Task: estimate the PET-OMat-S+D3(BJ) (machine-learned potential) result for TiSeHI (space group R3m).
Answer: E_form -0.87 eV per atom

Task: estimate the r²SCAN+rVV10 result for AsS₂ (space group P2₁).
Answer: E_form -0.12 eV per atom

Q: What does MACE-MPA-0 (machine-learned potential) give for LiNO₂ (space group Amm2)?
A: The E_form is -0.99 eV per atom.
Experimentally, LiNO2 (phase not stated) has a formation enthalpy of -89 kcal/mol (298 K).

Task: estimate the DFT (r2SCAN) result for LaCu₃Al₂ (space group Cmmm).
Answer: E_form -0.40 eV per atom